Computed values

compound  symmetry  case  functional  remark  result
AlCu2  #63  -  DFT (r2SCAN)  -  closest Cu–Al contact distance 2.52 Å
InRuNiZr  #216  -  DFT (r2SCAN)  -  real permittivity ε′ at 633 nm 9.1; imaginary part of the dielectric constant at a wavelength of 633 nm 18
La2GaSe  Cmcm  -  DFT (r2SCAN)  -  enthalpy of formation -1.47 eV/atom
In2ErLiCl6  #14  -  r2SCAN+rVV10  -  enthalpy of formation -1.91 eV/atom
C19H15NOS2  P21  -  r2SCAN+rVV10  -  conduction-band density-of-states effective mass 3.6 mₑ; NC (300 K) 1.7e+20 cm⁻³; energy separation between the two lowest conduction bands 0.11 eV; mh* 13 mₑ; hole density-of-states effective mass 8.9 mₑ; 300 K effective density of valence-band states NV 6.7e+20 cm⁻³
CsMnP4O12  P21  -  r2SCAN+U  -  B/G 1.51; longitudinal wave velocity 4.56 km s⁻¹; S-wave velocity VS 2.70 km s⁻¹; average speed of sound 3.00 km s⁻¹; θ_Debye 366 K; κph,min 0.94 W m⁻¹ K⁻¹
β-potassium silyl  -  -  hybrid DFT (HSE06)  -  calculated Eg 3.24 eV
GaN(10-10) with a VRh3 overlayer  -  -  DFT (r2SCAN)  -  interfacial energy 1.93 J/m^2
Ga4Ir2Rh  #139  -  DFT (r2SCAN)  -  g(EF) 0.39 per eV per atom
ZnNi12Fe3  #123  -  DFT (r2SCAN)  -  closest Fe–Ni contact distance 2.45 Å; shortest Ni–Ni bond length 2.47 Å; closest Ni–Zn contact distance 2.49 Å
PtMnTi2  #123  -  DFT (r2SCAN)  -  average Ti Bader charge 1.28 e; average Mn Bader charge -0.48 e; average Pt Bader charge -2.08 e
AgMnSc2  #123  -  DFT (r2SCAN)  -  width of the hyperbolic frequency range 0.00 eV; mean imaginary dielectric constant ε₂ due to interband transitions at wavelengths of 800 to 2500 nm 17
Ba2Al2O5  I-42m  -  DFT-PBEsol  -  enthalpy of formation -2.87 eV/atom
SnSi6C  P-42m  -1.2% biaxial strain in the (001) plane  DFT (r2SCAN)  -  a 5.277 Å; c 5.287 Å; ρ_calc 3.375 g/cm^3; average distance from each atom to its closest neighbor 2.156 Å; minimum distance from Sn to its nearest neighbors 2.478 Å; longest center-to-vertex distance in the Sn coordination polyhedron 2.478 Å
AlInTe2  #140  -  HSE06 with spin–orbit coupling  -  intrinsic S at T = 300 K (DOS scattering model) -52 μV/K; intrinsic S at T = 600 K (DOS scattering model) -44 μV/K; intrinsic S at T = 900 K (DOS scattering model) -41 μV/K
(10-10)-oriented Bi5Au3Sb surface  #157  slab thickness = 11.7 Å  vdW-DF-cx  doubtful: it includes the strain energy of another functional's geometry  surface energy σ 0.72 J/m^2